Computed values

| formula | symmetry | theory | result |
|---|---|---|---|
| CsScHf2O6 | Amm2 | MACE-MPA-0+D3(BJ) (machine-learned potential) | cell volume 286.3 Å³; number of formula units Z 2; volume per atom 14.32 Å³ |
| Mn3Fe5B4 | Cmmm | r2SCAN meta-GGA | cell volume (48 atoms) 447.8 Å³; volume per atom 9.330 Å³ |
| double perovskite strontium aluminum tantalate | - | SevenNet-0+D3(BJ) (machine-learned potential) | cell volume (Z = 4) 476.6 Å³ |
| Ca7Sc16TiSe32 | C2/m | HSEsol | cell volume (112 atoms) 2731 Å³ |
| MoSi2 | Fm-3m | PBE+D2 | cell volume 193.4 Å³; number of atoms in the cell 12 |
| ordered Mg0.5Zn0.5O | P4/mmm | DFT-LDA | cell volume (4 atoms) 36.82 Å³ |
| CsRb3AuBr3 | Amm2 | GGA-PBEsol | cell volume (Z = 2) 667.4 Å³; volume per atom 41.71 Å³ |
| ferruccite (NaBF4) | Cmcm | GGA-PBEsol | cell volume 291.9 Å³; number of formula units Z 4 |
| Rb2ZrBr5I | I4mm | GGA-PBEsol | cell volume 628.1 Å³; number of formula units Z 2 |
| Ag3Al | Pmm2 | PET-MAD-S 1.6 (machine-learned potential) | cell volume 66.74 Å³; number of formula units Z 1 |
| ordered Zr0.5Ti0.5O2 | I41md | GGA-PBEsol | cell volume 276.7 Å³; number of atoms in the cell 24 |
| L10 TiGa | P4/mmm | r2SCAN+rVV10 | cell volume (2 atoms) 30.58 Å³ |
| Ta4O5 | P42/nmc | r2SCAN meta-GGA | cell volume (Z = 2) 212.0 Å³ |
| SrIr2In2 | I4/mmm | PET-OMat-S (machine-learned potential) | cell volume (Z = 2) 229.9 Å³ |
| LaSc6InN8 | C2/m | r2SCAN meta-GGA | cell volume (Z = 2) 403.7 Å³; volume per atom 12.61 Å³ |
| Sc2GaN3 | Cmcm | GGA-PBEsol | cell volume (24 atoms) 255.9 Å³ |